Ga2SbP2As [Imm2]
functional: GGA-PBEsol
unit cell volume (12 atoms): 267.8 Å³
volume per atom: 22.32 Å³

In$_2$CS [I$\bar{4}$2d]
functional: r²SCAN
unit cell volume (Z = 4): 331.9 Å³